DFT results

RuPt<sub>2</sub>Zn (space group I-4m2); rev-vdW-DF2; unit-cell volume: 115.9 Å³; number of formula units Z: 2; volume per atom: 14.49 Å³
VSTe (space group R-3m); r²SCAN+D3(BJ); cell volume (hexagonal axes): 396.1 Å³; number of formula units Z: 6